## Li5Si3 in R-3m, spin-orbit: if heavy
DFT (r2SCAN) results
ω_ln: 12.8 meV
intrinsic London penetration depth from r²SCAN, with any correction for spin-orbit coupling: 109 nm
clean-limit coherence length (r2SCAN, with any SOC correction): 320 nm
relative width of the superconducting gap distribution on the Fermi surface in r2SCAN, with any spin-orbit coupling correction: 96 %
product λ⟨ω²⟩ of EPC constant and mean square phonon frequency in r2SCAN, with any SOC correction: 306 meV²

## Be3TiN3 in P63/mmc, spin-orbit: if heavy
DFT (r2SCAN) results
ω_ln: 29.5 meV
intrinsic London penetration depth from r²SCAN, with any correction for spin-orbit coupling: 61 nm
clean-limit coherence length (r2SCAN, with any SOC correction): 71 nm
relative width of the superconducting gap distribution on the Fermi surface in r2SCAN, with any spin-orbit coupling correction: 44 %
product λ⟨ω²⟩ of EPC constant and mean square phonon frequency in r2SCAN, with any SOC correction: 954 meV²

## Y3CO in Fddd, spin-orbit: if heavy
DFT (r2SCAN) results
ω_ln: 24.5 meV
product λ⟨ω²⟩ of EPC constant and mean square phonon frequency in r2SCAN, with any SOC correction: 337 meV²